## high-temperature clinoenstatite (MgSiO3) (space group C2/c)
r2SCAN (on a learned potential's structures, which DFT didn't relax again where its forces were small, with any size correction from that potential's own relaxations) results
interstitial Cu migration barrier along the lowest-energy path: 0.266 eV